DFT results

Within DFT (r2SCAN), Al3RhSi2Zr3 [P-62m] is found to have a distance between the nearest rhodium and aluminum atoms of 2.55 angstrom, a distance between the nearest aluminum and silicon atoms of 2.57 angstrom and a distance between the nearest zirconium and silicon atoms of 2.81 angstrom.
Within r2SCAN+rVV10, MoTe2 [P63mc] is found to have a m_h* (ab plane) of 1.4 mₑ and a c-axis hole effective mass of 2.0 mₑ.
Within DFT (r2SCAN), K4Mo4O16Th (101) [I41/a] (terminated by O (out of KO) over K (out of KMo), Mo (out of KMo), 2 O, O, O, K (out of KO) and 2 O) is found to have an occupied surface-state energy relative to the VBM of 0.47 eV and a tensile surface stress τ averaged over in-plane directions of 0.1 N/m.
CsLaCdO3 [P21/m] was studied in DFT (r2SCAN), where its energy above the convex hull equals 76 meV atom⁻¹, its cohesive energy (E_coh) equals 4.58 eV per atom and its theoretical density equals 5.44 g/cm3.
NaO8Rb3W2 [P-3m1] was studied in hybrid DFT (HSE06), where its calculated minimum vertical gap between the valence and conduction bands equals 6.54 eV, its bandgap calculated with spin–orbit coupling (SOC) equals 6.49 eV and its calculated spin-orbit-corrected direct band-gap energy equals 6.52 eV.
BiPtSr [F-43m] was studied in DFT (r2SCAN), where its smallest principal plasma frequency ħω_p equals 3.88 eV, its second-highest principal plasma energy divided by the highest equals 1, its flat-surface absorptance averaged over the solar spectrum equals 55 %, its light transmittance τ_v of a layer of thickness 10 nm under daylight illumination equals 34 %, its plasmonic FOM (−Re ε/Im ε) at 633 nm equals 0.00 and its R(633 nm) equals 33 %.
4H-tin disulfide (at 2 GPa) was studied in rev-vdW-DF2, where its onset of the high-absorption region (α ≥ 10/μm) equals 1.986 eV, its R(589 nm) equals 35.76 %, its refractive index at a wavelength of 589 nm equals 3.855, its extinction coefficient at 589 nm equals 0.658, its refractive index at a wavelength of 193 nm equals 1.962 and its extinction coefficient at 193 nm equals 2.718. As measured, SnS2 (P-3m1) at ambient pressure has a refractive index of 2.16 (at 589 nm, least principal value).
P-type transport in BrDyS [Pmmn] was studied in r2SCAN with spin–orbit coupling, where its Seebeck coefficient α for a doping density of 1e+18/cm³ at 900 K equals 676 μV/K, its Seebeck coefficient α for a doping density of 1e+19/cm³ at 900 K equals 478 μV/K, its Seebeck coefficient α for a doping density of 1e+20/cm³ at 900 K equals 287 μV/K and its Seebeck coefficient α for a doping density of 1e+21/cm³ at 900 K equals 140 μV/K.
Cd2Cl12Zn5 [Cm] was studied in r2SCAN+rVV10, where its ΔE_f equals -1.3 eV per atom.
Within DFT (r2SCAN), F6LiRu (0001) [R-3] (terminated by half a layer of Li over 3 F, from the bulk band edges) is found to have a surface ionization potential of 9.5 eV.
Within r2SCAN+rVV10, Ba2GaInSe5 [Cmc21] (T/K = 300) is found to have a cubic force at classical thermal amplitudes (% of harmonic) of 21, a 100 × τ_4ph⁻¹/τ_total⁻¹ for heat-carrying modes of 15 and a coherences' conductivity κ_C as a percentage of total lattice thermal conductivity of 22.
OSc3Sn [P4/mbm] was studied in DFT (r2SCAN), where its mean α_L (100 K) equals 5.5 ×10⁻⁶ K⁻¹, its mean α_L (200 K) equals 9.2 ×10⁻⁶ K⁻¹, its mean α_L (400 K) equals 11.0 ×10⁻⁶ K⁻¹, its mean α_L (500 K) equals 11.3 ×10⁻⁶ K⁻¹ and its mean α_L (700 K) equals 11.5 ×10⁻⁶ K⁻¹.
Within DFT (r2SCAN), AlB2GaO6 [R-3] is found to have a mean force-constant self-term for Ga of 262 N/m, a mean force-constant self-term for Al of 295 N/m, a mean force-constant self-term for B of 641 N/m and a mean force-constant self-term for O of 381 N/m.
SrLaSn2 [P4/mmm] was studied in DFT (r2SCAN), where its Sn 5p orbital occupancy per atom equals 3.1 and its E_F-referenced center of mass of the occupied Sn 5p partial DOS equals -1.87 eV.
Within r2SCAN+rVV10, C15H11ClO2 [P-1] is found to have a bulk modulus divided by modulus of rigidity of 2.11, a longitudinal wave speed c_L of 3.94 km s⁻¹, a transverse sound velocity of 2.13 km s⁻¹, an average sound velocity of 2.37 km s⁻¹, a Debye temperature of 334 K and a κ_min of 1.0 W m-1 K-1.
Within PET-MAD-S 1.6 (machine-learned potential), CdK2Pb [Cmcm] (remark: without LO-TO splitting) is found to have a top zone-centre optical mode of 167 cm-1.
Cl9Cu2Rb3Sr [P-3m1] was studied in r2SCAN+rVV10, where its energy above the convex hull equals 69 meV atom⁻¹, its cohesive energy (E_coh) equals 3.43 eV per atom and its theoretical density equals 3.35 g/cm3.
Within SevenNet-0 (machine-learned potential), AlGaNi4ScTi [Imm2] is found to have an average volume per atom of 14 Å^3/atom.
LaPdBi [F-43m] was studied in DFT (r2SCAN), where its ΔE_f equals -1.1 eV per atom.
As2BiO8Y (110) [I-4m2] (terminated by 2 O over BiAs, from the bulk band edges) was studied in hybrid DFT (HSE06), where its surface electron affinity χ equals 3.6 eV.
Within DFT (r2SCAN), Cd4Pt2Sr [P42/mnm] is found to have a worst-axis ρ_0λ of 18.6 ×10⁻¹⁶ Ω m².
Ba2ScFeO6 [Fm-3m] was studied in TASK, where its total magnetic moment per atom equals 0.3 μ_B/atom.
Cl6PbTlV [P312] was studied in r2SCAN+U+rVV10, where its unsigned on-site spin magnetic moment (V, w/ SOC) equals 1.76 μ_B and its total m_s (with SOC) equals 2.00 μB per formula unit.
Within DFT (PBEsol), SbScTe [P4/nmm] is found to have a VRH shear modulus G of 36.12 GPa, a polycrystalline Young's modulus (Hill) of 92.82 GPa, an elastic constant C11 of 119.5 GPa, an elastic constant C12 of 75.26 GPa, an elastic constant C13 of 32.63 GPa and an elastic constant C33 of 130.0 GPa.
Within DFT (r2SCAN), AlBiPt2Zr2 [I-42d] is found to have an incompressibility of 135 GPa.
AuCsSe3 [C2/c] was studied in r2SCAN with spin–orbit coupling (remark: The undoped crystal's own electrons and holes change the coefficient by 10 μV/K or more up to 10¹⁸ per cm³ at 900 K, and the second set's often at heavier doping and lower temperature too. Those values hang on the gap, and on giving electrons and holes the same relaxation time. r2SCAN usually makes a gap too narrow. HSE06 gives these bands a gap of 1.71 eV), where its intrinsic S at T = 600 K (DOS scattering model) equals -859 μV/K and its intrinsic S at T = 900 K (DOS scattering model) equals -553 μV/K.
Within SevenNet-l3i5+D3(BJ) (machine-learned potential), C14H20CuF12N2O2 [P2/c] (remark: without LO-TO splitting) is found to have a top zone-centre optical mode of 3355 cm-1.
Hf2IrO8Ta [Cmm2] was studied in hybrid DFT (HSE06), where its calculated band gap E_g equals 2.3 eV.
CoNbO4 [I41md] (temperature: 300) was studied in r2SCAN+rVV10, where its lattice contribution to the c-axis thermal conductivity at room temperature from Boltzmann transport theory at the r2SCAN level equals 11.14 W m-1 K-1 and its relative increase in κ_ph at room temperature with all elements monoisotopic (r²SCAN including dispersion forces) equals 0.07 %.
EuH2IO2 [P21/m] was studied in r2SCAN+rVV10, where its μ_0M equals 0.81 T and its spin polarization P at the Fermi energy equals 77 %.
Cu2RuTa [I4/mmm] was studied in DFT (r2SCAN), where its absolute value of the nuclear quadrupole coupling constant of ruthenium equals 136 MHz, its highest Ru NQR frequency equals 40.9 MHz, its electric field gradient V_zz at Cu equals -2.35 ×10²¹ V/m², its EFG asymmetry parameter η at the Cu site equals 0.00, its absolute value of the nuclear quadrupole coupling constant of copper equals 12.5 MHz and its highest Cu NQR frequency equals 6.24 MHz.
Within r2SCAN+rVV10, the (010) surface of TaS4 [C2/c] (ending in S over 2 S) is found to have a change in distance of the outermost S atoms from the slab midplane on relaxation of 0.04 angstrom.